First-principles data

r²SCAN+rVV10 run on triclinic NaAu(CN₃S₂)₂·3H₂O (space group P-1) finished: elastic constant (C44) = 10.2 GPa, elastic constant (C55) = 3.8 GPa, elastic constant (C66) = 4.6 GPa, elastic constant (C14) = 1.8 GPa, elastic constant (C15) = 1.0 GPa, elastic constant (C16) = -0.3 GPa
HISS run on monoclinic Ca₆S₅Se (space group C2/m), -1% strain applied along the [100] axis finished: calculated smallest direct gap = 4.411 eV
r2SCAN meta-GGA run on monoclinic Tl₃In(AsO₄)₂ (space group C2/m) finished: hole mass (at 2° from the normal to the ab plane) = 1.1 m_e, hole mass (at 2° from a) = 2.3 m_e, hole mass (along b) = 2.8 m_e
DFT (PBEsol) run on wurtzite GaAs (space group P63mc), +3% biaxial strain in the (11-20) plane, other dimensions held finished: lowest optical phonon at the zone centre (negative if imaginary) = 58.03 cm⁻¹
r2SCAN meta-GGA run on Sc4GeAsS2 (space group P2/m) finished: unscreened plasma energy of free electrons = 3.90 eV, lowest plasmon = 17.99 eV, sunlight absorbed by an opaque piece = 59 %, daylight through a 10 nm film = 37 %, width of hyperbolic range = 0.00 eV, mean interband ε2 from 800 to 2500 nm = 6.5
HSE06+SOC run on tetragonal Ag₃PO₄ (space group I-42m) finished: undoped conductivity over relaxation time (900 K) = 0.00038 ×10¹⁸ per Ω m s
r²SCAN+SOC run on monoclinic Zn₂Sn₂As₃N (space group C2) (remark: The undoped crystal's own electrons and holes change the coefficient by 10 μV/K or more up to 10¹⁹ per cm³ at 300 K, up to 10²⁰ at 600 K and up to 10²⁰ at 900 K, and the second set's often at heavier doping and lower temperature too. Those values, of which some even have their sign reversed, hang on the gap, and on giving electrons and holes the same relaxation time. r2SCAN usually makes a gap too narrow. HSE06 gives these bands a gap of 0.27 eV) finished: undoped carriers of each sign (300 K) = 1e+18 per cm³, undoped carriers of each sign (600 K) = 4.3e+18 per cm³, undoped carriers of each sign (900 K) = 1.1e+19 per cm³
r²SCAN with HSE06 band edges run on tetragonal Mg₂ZnN₂ (space group I4/mmm), vacancy on the nitrogen sublattice (VN) (remark: further charges may be stable) finished: transition level above valence band (+2/+1) = 0.42 eV, transition level below conduction band (+2/+1) = 0.91 eV, transition level below conduction band (+1/0) = 0.04 eV
r²SCAN+U run on triclinic CaCuP₂O₇ (space group P-1) finished: nearest neighbours (P–O) = 1.50 Å, nearest neighbours (Cu–O) = 1.94 Å, nearest neighbours (Ca–O) = 2.31 Å
r²SCAN+rVV10 run on C7H9BO3 (space group P21/c) finished: mean Bader charge (C) = 0.01 e, mean Bader charge (H) = 0.18 e, mean Bader charge (B) = 2.30 e, mean Bader charge (O) = -1.35 e
r²SCAN+rVV10 with HSE06 band edges run on I-4 Zr3Te(110) on Pcca BiGaO3(001) (remark: this method failed a lab check: a barrier's change between two metals on one substrate) finished: electron barrier = 0.981 eV, hole barrier = 1.96 eV
r2SCAN meta-GGA run on monoclinic La₃RhC₄ (space group C2/m) finished: reflectance (450 nm) = 35 %, reflectance (550 nm) = 40 %, reflectance (633 nm) = 50 %, reflectance (650 nm) = 52 %